First-principles data

Calculations on orthorhombic calcium diselenite in Pbcn, no. 60 (at 300 K) with DFT (r2SCAN) yield a cubic forces at classical thermal displacements percent of harmonic of 16. With hybrid DFT (HSE06), we obtain for orthorhombic FrAgPaS3 in Cmcm, no. 63 a computed band gap of 2.6 eV. Calculations on orthorhombic CaTe2O5 in Pbcn, no. 60 with DFT (r2SCAN) yield a rms displacement along one axis at 298 K (Ca) of 0.102 Å, a rms displacement along one axis at 298 K (Te) of 0.109 Å and a rms displacement along one axis at 298 K (O) of 0.136 Å. Calculations on tetragonal Rh2WO6 in P42/mnm, no. 136 with r2SCAN+U with the gap of HSE06, with independent particles yield a film's extinction coefficient k at 365 nm of 1.77 and a film's refractive index n at 365 nm of 3.41.